{"formula": "Al2SbP", "sg": "I-42d", "xc": "HSE06+D3", "net magnetic moment [μB per atom]": 0.0}
{"formula": "CaScBi", "sg": "I4/mmm", "xc": "DFT-PBEsol", "net magnetic moment [μB per atom]": 0.2}
{"formula": "ScZrPS6", "sg": "C2/c", "xc": "r2SCAN+rVV10", "net magnetic moment [μB per atom]": 0.0}
{"formula": "intermetallic Zr2PtGa3", "sg": "Fmmm", "xc": "DFT-r2SCAN", "net magnetic moment [μB per atom]": 0.0}
{"formula": "CoPtF6 (cobalt platinum fluoride)", "sg": "R-3", "case": "at p = 3 GPa", "xc": "vdW-DF-cx+U", "net magnetic moment [μB per atom]": 0.4}
{"formula": "L21 Ru2MnSi", "xc": "AM05", "remark": "in its own antiferromagnetic order", "net magnetic moment [μB per atom]": 0.0}
{"formula": "Li4Fe3CoAs4", "sg": "P-42m", "xc": "DFT-r2SCAN", "net magnetic moment [μB per atom]": 0.1}
{"formula": "2H-BaCoO3", "sg": "P63/mmc", "xc": "r2SCAN+U", "net magnetic moment [μB per atom]": 0.2}
{"formula": "CaSi7As2", "sg": "Amm2", "xc": "DFT-r2SCAN", "net magnetic moment [μB per atom]": 0.0}
{"formula": "Na2Co(H2P2O7)2·4H2O", "sg": "P21/m", "xc": "r2SCAN+U+rVV10", "net magnetic moment [μB per atom]": 0.0}
{"formula": "intermetallic TiNiRhPt", "sg": "Pmmm", "xc": "DFT-r2SCAN", "net magnetic moment [μB per atom]": 0.2}
{"formula": "La3Co2B2N3", "sg": "I4/mmm", "xc": "DFT-r2SCAN", "net magnetic moment [μB per atom]": 0.0}
{"formula": "C8H10FeO4", "sg": "P-1", "xc": "r2SCAN+rVV10", "net magnetic moment [μB per atom]": 0.0}
{"formula": "LaCoNiAs2 (lanthanum cobalt nickel arsenide)", "sg": "I-4m2", "xc": "DFT-PBEsol", "net magnetic moment [μB per atom]": 0.1}
{"formula": "orthorhombic Bi2S3", "xc": "r2SCAN+rVV10", "net magnetic moment [μB per atom]": 0.0}
{"formula": "Ag2CuPuCl8 (silver copper plutonium chloride)", "sg": "P-1", "xc": "r2SCAN+U+rVV10", "net magnetic moment [μB per atom]": 0.0}
{"formula": "K4MgP14 (potassium magnesium phosphide)", "sg": "P-1", "xc": "LAK", "net magnetic moment [μB per atom]": 0.0}
{"formula": "MnNpCl5 (manganese neptunium chloride)", "sg": "C2/c", "xc": "r2SCAN+U", "net magnetic moment [μB per atom]": 0.0}
{"formula": "Mo3MnIr4", "sg": "Cmmm", "xc": "DFT-r2SCAN", "remark": "doubtful", "net magnetic moment [μB per atom]": 0.3}
{"formula": "orthorhombic PrBO3", "xc": "DFT-r2SCAN", "remark": "4f moments left out", "net magnetic moment [μB per atom]": 0.0}
{"formula": "MgV2O4 (magnesium vanadium oxide)", "sg": "P1", "xc": "r2SCAN+U", "net magnetic moment [μB per atom]": 0.2}
{"formula": "TlUOBr4", "sg": "C2/m", "xc": "r2SCAN+rVV10", "net magnetic moment [μB per atom]": 0.0}
{"formula": "LiCaNp2O8", "sg": "C2/m", "xc": "DFT-r2SCAN", "net magnetic moment [μB per atom]": 0.1}
{"formula": "KTl2Np3S8", "sg": "R3m", "xc": "r2SCAN+rVV10", "net magnetic moment [μB per atom]": 0.6}
{"formula": "Ti2TaPo(PO4)6", "sg": "R3", "xc": "r2SCANh", "remark": "the magnetic order is undecided", "net magnetic moment [μB per atom]": 0.0}
{"formula": "K3Re2OBr10", "sg": "I422", "xc": "r2SCAN+rVV10", "net magnetic moment [μB per atom]": 0.0}
{"formula": "Rb2PaBr4Cl2", "sg": "C2/m", "xc": "r2SCAN+rVV10", "net magnetic moment [μB per atom]": 0.1}
{"formula": "Sn3Ge2Te5", "sg": "R3m", "xc": "r2SCAN+rVV10", "net magnetic moment [μB per atom]": 0.0}
{"formula": "BaMnF4", "sg": "Cmc21", "xc": "r2SCAN+U", "net magnetic moment [μB per atom]": 0.0}
{"formula": "Mn2Ni3Ga", "sg": "P-3m1", "xc": "DFT-r2SCAN", "net magnetic moment [μB per atom]": 1.6}
{"formula": "RaTaNbSe4", "sg": "Pm", "xc": "DFT-HSE06", "net magnetic moment [μB per atom]": 0.0}
{"formula": "Pt5P5HS5Cl2", "sg": "Pc", "xc": "DFT-r2SCAN", "net magnetic moment [μB per atom]": 0.0}